DFT results

| compound | space group | case | theory | remark | result |
|---|---|---|---|---|---|
| antiperovskite PdMn3N | Pm-3m | - | r2SCAN | - | elastic shear modulus 76.4 GPa; Young's modulus (Y) 193 GPa; lateral contraction ratio ν 0.26; density 7.52 g/cm3; incompressibility K 136 GPa; universal anisotropic index 0.01 |
| InNi14V | P4/mmm | - | r2SCAN | - | shortest Ni–Ni bond length 2.42 angstrom; Ni–In nearest-neighbor distance 2.52 angstrom; V–Ni nearest-neighbor distance 2.52 angstrom |
| L12 Pt3Ag | Pm-3m | -0.8% uniaxial strain along [001] | HSE06 | - | frequency of the lowest Γ-point optical mode (negative values denote imaginary frequencies) 123.4 cm-1 |
| CuZn2 | C2/m | - | r2SCAN | - | theoretical band gap 0.0 eV |
| Hg2Rb2TeO6 | C2/m | - | r2SCAN shifted to the HSE06 gap | - | theoretical absorption onset energy minus bandgap 0.69 eV; direct-transition absorption onset at α = 10 × 10⁴ cm⁻¹ 3.88 eV; optical absorption coefficient for vertical transitions at a wavelength of 589 nm 0.069 per μm; ideal solar cell efficiency for a 0.5 μm thick absorber with direct absorption only 7.9 % |
| Sn4Ni8CaSr | I422 | +2.4% equibiaxial strain in (110) | PBEsol | - | electronic DOS in a window of about ±0.4 eV centered on the Fermi energy 0.727 states/eV per atom; strain energy 7.377 meV atom⁻¹; direction-averaged in-plane stress σip (positive for tension) 3.086 GPa |
| Tl2TeO4 | I4/mmm | - | HSE06 | doubtful: it includes the strain energy of another functional's geometry | enthalpy of formation -0.8 eV per atom |
| AlZn2MgBa | I4mm | - | r2SCAN | - | average volume per atom 25 Å³/atom |
| CdCuCe | P-62m | - | r2SCAN | - | EFG Vzz (Cd) 1.11 ×10²¹ V/m²; asymmetry parameter of the electric field gradient at Cd 0.65 |
| oxygen substituted for arsenic or phosphorus at the interface between In0.5Al0.5As and the InP(001) substrate | - | 1.43×10¹⁴/cm² | r2SCAN | - | E(solute at interface) − E(solute in bulk InP) -0.31 eV; E(solute at interface) − E(solute in bulk In0.5Al0.5As) 0.46 eV; impurity transfer energy from bulk InP to bulk In0.5Al0.5As -0.76 eV |
| InBiSr2O6 | Pn-3 | - | r2SCAN | - | electron effective mass m* 0.37 m_e |
| Zr8C3N2 | C2/m | - | r2SCAN | - | average volume per atom 16 Å³/atom |
| Y2CI2 | R-3m | neutral V_Y, 35-atom supercell | r2SCAN | - | cell spin magnetic moment 3 Bohr magnetons; maximum spin magnetic moment on a single atom 0.606 Bohr magnetons |
| ammoniated mercury (Hg(NH2)Cl) | Pmma | - | r2SCAN+rVV10 | - | one-dimensional r.m.s. amplitude of vibration of mercury atoms at 298 K 0.146 angstrom; one-dimensional r.m.s. amplitude of vibration of nitrogen atoms at 298 K 0.147 angstrom; one-dimensional r.m.s. amplitude of vibration of hydrogen atoms at 298 K 0.202 angstrom; one-dimensional r.m.s. amplitude of vibration of chlorine atoms at 298 K 0.157 angstrom |
| In5ZnCo2 | P42/m | - | r2SCAN | - | magnetisation μ0M 0.074 T; spin polarization at EF 80 % |
| Ba2CuF6 | Cmce | at 300 K | r2SCAN | - | lattice thermal conductivity along the a axis within a single 100 nm grain 0.70 W/mK; b-axis κph within one 100 nm crystallite 1.1 W/mK; intragranular κ_lat along the c axis (grain size 100 nm) 0.95 W/mK |